Calculated properties

Ruddlesden-Popper Ba2SnO4 (#139), +0.5% axial strain in the [001] direction by G0W0+BSE => real part of the complex refractive index at 589 nm with excitonic effects 2.079
SrAl2O4 (#182), at the lattice parameters of BaAl2O4 by HSE06+BSE => real part of the complex refractive index at 589 nm with excitonic effects 1.759 [experiment: unstrained SrAl2O4 (P21): refractive index = 1.663 (at 589 nm, greatest principal value)]
Ba2HfZrO6 (#123), under biaxial strain of -2.4% in the (001) plane, other dimensions fixed by HSE06+BSE => real part of the complex refractive index at 589 nm with excitonic effects 2.226